Na3Ca3AlP4 (space group P6_3mc) by DD-RSH-CAM -> calculated E_g 2.24 eV
CaAu4Cd2(100) surface (space group I4/mmm), 7.1 Å film by PET-MAD-S 1.6 (machine-learned potential) -> surface energy per unit area 1.03 J/m^2
a-La–O (40 at.% La and 60 at.% O), cobalt in an interstitial position, mean over sites, Fermi level at the valence band's top, against fcc Co by r2SCAN meta-GGA (remark: the same calculation in HSE06 failed its lab check; a learned potential made the glass) -> E_f (q = +4) -4.25 eV, E_f (q = +3) -4.04 eV, E_f (q = +2) -3.01 eV, E_f (q = +1) -0.73 eV, E_f (q = 0) 2.24 eV
ordered Cs0.75Na0.25Pb(010) surface (space group Cmcm), outermost layer Cs, subsurface 2 Pb, from the bulk band edges by r2SCAN meta-GGA -> conduction band minimum below the vacuum level 1.53 eV
KTiS2 (space group R-3m) by HSE06 hybrid DFT -> calculated direct band gap 1.97 eV
GdPS4 (space group I41/acd) by r2SCAN meta-GGA -> energy above the convex hull 0.0 meV/atom, cohesion energy 4.42 eV/atom, calculated density 3.75 g/cm^3
HfTiSbP (space group P-3m1) by r2SCAN meta-GGA -> cell volume per atom 19.3 Å3/atom
spinel MgAl2S4 by r2SCAN meta-GGA -> rigidity modulus 39.7 GPa, Young's modulus E 103 GPa, Poisson's coefficient ν 0.30, calculated density 2.60 g/cm^3, modulus of hydrostatic compression 87.4 GPa, universal elastic anisotropy (A_U) 1.5
La3YAl8 (space group R3m) by r2SCAN meta-GGA -> enthalpy of formation -0.54 eV/atom
La2Ni3IrGe4 (space group P-4m2) by r2SCAN meta-GGA -> calculated E_g 0.00 eV
Ti2RhAu6 (space group C2/m) by r2SCAN meta-GGA -> main component V_zz of the EFG tensor at Ti 0.35 ×10²¹ V/m², titanium electric field gradient (EFG) asymmetry parameter 0.91, size of the Ti NMR quadrupolar coupling C_Q 2.08 MHz, highest nuclear quadrupole resonance frequency of titanium 0.405 MHz, main component V_zz of the EFG tensor at Rh -8.48 ×10²¹ V/m², rhodium electric field gradient (EFG) asymmetry parameter 0.42
Mn6Ge2N (space group P-4m2) by r2SCAN meta-GGA -> g(E_F) 0.52 per eV per atom